Within r2SCAN+rVV10, tetragonal BiLaOTe2 in P4/nmm is found to have an E_form of -1.7 eV atom⁻¹.
Within hybrid DFT (HSE06), Cu3P in P63cm is found to have a N(E) within ~0.4 eV of E_F of 0.080 states/eV per atom.